Calculations on MgCd2S3 (P3m1, no. 156) with MACE-MPA-0 (machine-learned potential) yield a conventional cell volume (Z = 2) of 302.9 Å³.
With r2SCANh, we obtain for fluorite-type cobalt disilicide a conventional cell volume (Z = 4) of 148.4 Å³ and a volume per atom of 12.37 Å³.
With MACE-MPA-0 (machine-learned potential), we obtain for In2GaAl3Sb6 (Cm) a volume of the unit cell (24 atoms) of 762.3 Å³.
Calculations on VMo2TaC4 (R3m) with PBE yield a unit cell volume (hexagonal axes, 24 atoms) of 247.5 Å³.
Calculations on Cd2SbBr2 (P21) with r2SCAN+D4 yield a volume of the conventional unit cell of 631.2 Å³, a number of formula units Z of 4 and a volume per atom of 31.56 Å³.
With r²SCAN, we obtain for BaAu2Al3 (P6/mmm) a cell volume (Z = 1) of 127.2 Å³.
With r²SCAN, we obtain for TaNi15Cu4 (P4/mmm, no. 123) a cell volume of 219.4 Å³ and a number of atoms in the cell of 20.
With PBEsol+D3(BJ), we obtain for cesium tetrachloromercurate (P21, no. 4) (remark: doubtful: it relaxed to a cell whose proportions differ from the given one's by over 8%) a conventional cell volume (14 atoms) of 439.7 Å³ and a volume per atom of 31.41 Å³.
Calculations on Ti2Ni2GeSi (P21/m, no. 11) with MACE-MPA-0 (machine-learned potential) yield a unit cell volume of 164.2 Å³, a number of atoms in the cell of 12 and a volume per atom of 13.69 Å³.
Calculations on AgZn2GaS4 (Aem2, no. 39) with r²SCAN yield a cell volume (32 atoms) of 657.0 Å³.
With r2SCAN+D3(BJ), we obtain for Mo2Se3Te (P-1, no. 2) a volume of the unit cell (12 atoms) of 268.4 Å³.
With PBEsol, we obtain for Nb3TiCN2 (Immm, no. 71) a volume of the unit cell of 163.6 Å³ and a number of formula units Z of 2.
Calculations on YNi4As2 (P42/mnm, no. 136) with LDA yield a unit cell volume of 184.9 Å³ and a number of formula units Z of 2.
Calculations on Ba2HgSe2F2 (P-4m2) with PBEsol yield a unit cell volume of 169.6 Å³ and a number of atoms in the cell of 7.
Calculations on W2NbIr (P42/mmc) with SevenNet-l3i5 (machine-learned potential) yield a unit cell volume of 130.4 Å³ and a number of atoms in the cell of 8.
With r2SCAN+rVV10, we obtain for BaIn2O4 (Fd-3m, no. 227) a volume of the unit cell of 891.0 Å³, a number of formula units Z of 8 and a volume per atom of 15.91 Å³.
With r2SCAN+rVV10, we obtain for CoI3 (C2/m, no. 12) a unit cell volume of 494.9 Å³, a number of atoms in the cell of 16 and a volume per atom of 30.93 Å³.
With LAK, we obtain for orthorhombic lanthanum rhodate a unit cell volume of 261.2 Å³ and a number of atoms in the cell of 20.
Calculations on NbW2C2N (Amm2, no. 38) with HISS yield a unit cell volume (12 atoms) of 123.9 Å³ and a volume per atom of 10.33 Å³.
With MACE-MPA-0+D3(BJ) (machine-learned potential), we obtain for Ca3AsPO8 (R3m, no. 160) a conventional cell volume (hexagonal axes) of 474.4 Å³ and a number of formula units Z of 3.
With PET-OMAD-S (machine-learned potential), we obtain for LaYAl2O6 (R32) a volume of the unit cell (hexagonal axes) of 317.4 Å³ and a number of formula units Z of 3.
With LDA, we obtain for Cs2SrMg2S4 (C2/m, no. 12) a conventional cell volume of 495.4 Å³, a number of formula units Z of 2 and a volume per atom of 27.52 Å³.
Calculations on Au3Cu2In (Cmmm, no. 65) with r²SCAN yield a cell volume V (24 atoms) of 388.5 Å³.
Calculations on Pb3Bi2Te6 (Fddd) with r2SCAN+rVV10 yield a unit cell volume (88 atoms) of 3084 Å³.